compound & symmetry & method & result \\
\hline
Mg₃Ga & Pm3̄m & optPBE-vdW & cell volume 82.62 Å³; number of atoms in the cell 4; volume per atom 20.65 Å³ \\
fcc In & - & PBE & volume of the conventional unit cell (4 atoms) 109.8 Å³ \\
GeSi8C & R3m & PET-MAD-S 1.6 (machine-learned potential) & cell volume V (hexagonal axes) 550.7 Å³; number of atoms in the cell 30; volume per atom 18.36 Å³ \\
LaCeNi₅Cu₅ & Amm2 & SevenNet-0 (machine-learned potential) & unit cell volume 350.5 Å³; number of formula units Z 2 \\
Ni₄PdO₅ & I4/m & r2SCAN+U & unit cell volume (Z = 2) 193.4 Å³ \\
K₂WCuF₆ & Fm3̄m & CHGNet 0.3.0 (machine-learned potential) & volume of the unit cell 650.5 Å³; number of formula units Z 4 \\
Cs₂CuMnF₆ & I4/mmm & r2SCAN+U & unit cell volume 329.0 Å³; number of atoms in the cell 20 \\
alpha-USi₂ & - & vdW-DF2 & volume of the unit cell 239.3 Å³; number of formula units Z 4; volume per atom 19.94 Å³ \\
SrZnAl₂S₅ & Pna2₁ & r²SCAN & cell volume (Z = 4) 886.3 Å³ \\
NiB & Cmcm & HSE06 & volume of the unit cell (Z = 4) 62.64 Å³ \\
CoRuNiSi₆ & P3m1 & PBEsol & unit-cell volume 120.4 Å³; number of atoms in the cell 9; volume per atom 13.38 Å³ \\
Zr3Te2 & I4/mmm & r²SCAN & volume of the conventional unit cell (Z = 2) 265.6 Å³ \\